r2SCAN run on La2RuAg (Amm2) finished: hyperbolic bandwidth = 0.00 eV, absorptive part ε2 of the interband dielectric function averaged from 800 to 2500 nm = 35
r2SCAN run on AlNi3Y2 (P6_3/mmc, #194) finished: hyperbolic bandwidth = 0.00 eV, absorptive part ε2 of the interband dielectric function averaged from 800 to 2500 nm = 36
r2SCAN run on CoFe3 (R-3m, #166) finished: hyperbolic bandwidth = 0.00 eV, absorptive part ε2 of the interband dielectric function averaged from 800 to 2500 nm = 27
r2SCAN run on WTiP2 (P-3m1, #164) finished: hyperbolic bandwidth = 0.00 eV, absorptive part ε2 of the interband dielectric function averaged from 800 to 2500 nm = 35
r2SCAN run on GaNi9Zr2 (P4/mmm, #123) finished: hyperbolic bandwidth = 0.00 eV, absorptive part ε2 of the interband dielectric function averaged from 800 to 2500 nm = 38
r2SCAN run on Y6RhGa2 (P-62m) finished: hyperbolic bandwidth = 0.00 eV, absorptive part ε2 of the interband dielectric function averaged from 800 to 2500 nm = 45
r2SCAN run on SrRhGa4Ge2 (P4/mmm) finished: hyperbolic bandwidth = 0.00 eV, absorptive part ε2 of the interband dielectric function averaged from 800 to 2500 nm = 36
r2SCAN run on Cd2Au2AgMgY3 (Amm2, #38) finished: hyperbolic bandwidth = 0.00 eV, absorptive part ε2 of the interband dielectric function averaged from 800 to 2500 nm = 33
r2SCAN run on ZnTi2Hf (P4/mmm, #123) finished: hyperbolic bandwidth = 0.00 eV, absorptive part ε2 of the interband dielectric function averaged from 800 to 2500 nm = 43
r2SCAN run on Zn4Au2Y3 (C2/m, #12) finished: hyperbolic bandwidth = 0.00 eV, absorptive part ε2 of the interband dielectric function averaged from 800 to 2500 nm = 36
r2SCAN run on ordered Sr0.75Ca0.25Zn2 (R3m, #160) finished: hyperbolic bandwidth = 0.00 eV, absorptive part ε2 of the interband dielectric function averaged from 800 to 2500 nm = 41
r2SCAN run on Sn3AuPd4Ba2 (P-4m2, #115) finished: hyperbolic bandwidth = 0.00 eV, absorptive part ε2 of the interband dielectric function averaged from 800 to 2500 nm = 33
r2SCAN run on ScY3Ca4Se8 (R-3m, #166) finished: hyperbolic bandwidth = 0.04 eV, absorptive part ε2 of the interband dielectric function averaged from 800 to 2500 nm = 3.3
r2SCAN run on ordered MgGa3.75Al0.25 (P4/mmm, #123) finished: hyperbolic bandwidth = 0.00 eV, absorptive part ε2 of the interband dielectric function averaged from 800 to 2500 nm = 102
r2SCAN run on GaZn5Cu (C2/c, #15) finished: hyperbolic bandwidth = 0.00 eV, absorptive part ε2 of the interband dielectric function averaged from 800 to 2500 nm = 61
r2SCAN run on In2Au2Sc (Pmmn, #59) finished: hyperbolic bandwidth = 0.10 eV, absorptive part ε2 of the interband dielectric function averaged from 800 to 2500 nm = 30
r2SCAN run on IrLa2Ca2 (P4/mmm, #123) finished: hyperbolic bandwidth = 0.00 eV, absorptive part ε2 of the interband dielectric function averaged from 800 to 2500 nm = 30
r2SCAN run on La3MgNi3 (Cmcm) finished: hyperbolic bandwidth = 0.00 eV, absorptive part ε2 of the interband dielectric function averaged from 800 to 2500 nm = 41
r2SCAN run on Al2Fe3Mn (Cmmm, #65) finished: hyperbolic bandwidth = 0.00 eV, absorptive part ε2 of the interband dielectric function averaged from 800 to 2500 nm = 46
r2SCAN run on AlCuHf (Imm2, #44) finished: hyperbolic bandwidth = 0.00 eV, absorptive part ε2 of the interband dielectric function averaged from 800 to 2500 nm = 28
r2SCAN run on Ga2PtIrSr (P4/nmm, #129) finished: hyperbolic bandwidth = 0.00 eV, absorptive part ε2 of the interband dielectric function averaged from 800 to 2500 nm = 41
r2SCAN run on SrPdAg2In (Imm2) finished: hyperbolic bandwidth = 0.00 eV, absorptive part ε2 of the interband dielectric function averaged from 800 to 2500 nm = 35
r2SCAN run on Cu3PdY3 (Imm2, #44) finished: hyperbolic bandwidth = 0.00 eV, absorptive part ε2 of the interband dielectric function averaged from 800 to 2500 nm = 44
r2SCAN run on Hf2Ni6Al (P-3m1) finished: hyperbolic bandwidth = 0.00 eV, absorptive part ε2 of the interband dielectric function averaged from 800 to 2500 nm = 43
r2SCAN run on AgZn3Ga4 (C2/m) finished: hyperbolic bandwidth = 0.00 eV, absorptive part ε2 of the interband dielectric function averaged from 800 to 2500 nm = 79
r2SCAN run on GaZn3Pt4Y2 (P-4m2, #115) finished: hyperbolic bandwidth = 0.00 eV, absorptive part ε2 of the interband dielectric function averaged from 800 to 2500 nm = 40
r2SCAN run on In7CuLa2 (P4mm, #99) finished: hyperbolic bandwidth = 0.00 eV, absorptive part ε2 of the interband dielectric function averaged from 800 to 2500 nm = 50
r2SCAN run on Al12Pd7La2 (P-6, #174) finished: hyperbolic bandwidth = 0.00 eV, absorptive part ε2 of the interband dielectric function averaged from 800 to 2500 nm = 38
r2SCAN run on MgRh5Al4 (P4/mmm) finished: hyperbolic bandwidth = 0.00 eV, absorptive part ε2 of the interband dielectric function averaged from 800 to 2500 nm = 24
r2SCAN run on SnRh4Y5 (P4/mmm, #123) finished: hyperbolic bandwidth = 0.00 eV, absorptive part ε2 of the interband dielectric function averaged from 800 to 2500 nm = 40
r2SCAN run on Mg3InAl (Pnma) finished: hyperbolic bandwidth = 0.00 eV, absorptive part ε2 of the interband dielectric function averaged from 800 to 2500 nm = 69
r2SCAN run on AuTa4C2S (P-6m2, #187) finished: hyperbolic bandwidth = 0.00 eV, absorptive part ε2 of the interband dielectric function averaged from 800 to 2500 nm = 51